Computed values

1. Heusler TmAu2In [Fm-3m]: r2SCAN average partial charge on thulium by Bader partitioning 1.72 e, average partial charge on gold by Bader partitioning -1.09 e, average partial charge on indium by Bader partitioning 0.46 e
2. Tl₂CuCl₃F [Immm, no. 71]: r2SCAN+U EFG Vzz (F) 17.4 ×10²¹ V/m², electric field gradient asymmetry η at the fluorine nucleus 0.14
3. Ag2LaSbTe3S [Pm], on the lattice of Na2LaSbTe3S: HSE06 theoretical bandgap energy 1.00 eV
4. rock-salt CsI: HSE06 theoretical bandgap energy 4.98 eV [experimental value: CsI (Pm-3m): band gap 6.4 eV (host lattice of activated phosphor)]
5. Sn₂PtS₃Se₃ [P3m1, no. 156], at a pressure of 4.5 GPa: HSE06+D3 theoretical bandgap energy 0.60 eV
6. Li₂HgGeS₂Se₂ [Fmm2, no. 42]: revTPSS electron effective mass m* 0.18 mₑ
7. Y14ScMg [Amm2]: r2SCAN shortest Y–Mg distance 3.27 Å, closest Y–Y contact distance 3.43 Å, shortest Y–Sc distance 3.47 Å
8. CdBiSb [P1, no. 1]: r2SCAN shear elastic modulus 14 GPa, Young's modulus E 35 GPa